Computed values

With DFT-PBEsol, we obtain for P substituting for S in Cd2OS in I-42d (25% P) (remark: doubtful: the moment doesn't fit the electron count, so bands are partly filled on this k-mesh) a net spin moment of the cell of 0.832 μB and a largest spin moment on one atom of 0.203 μB.

With DFT-r2SCAN, we obtain for Cs substituting for Ba in BaC2 in C2/c (12.5% Cs) a net spin moment of the cell of 1 μB and a largest spin moment on one atom of 0.032 μB.

With DFT (LDA), we obtain for the neutral Va_Hg defect in sodium mercury bromide (Na2HgBr4) in Cmmm (28-atom supercell) a net spin moment of the cell of 1.998 μB and a largest spin moment on one atom of 0.221 μB.

With B1WC, we obtain for Ge substituting for P in BaSrAg2P2 in P-3m1 (1 in 8) (remark: doubtful) a net spin moment of the cell of 0.000 μB and a largest spin moment on one atom of 0.000 μB.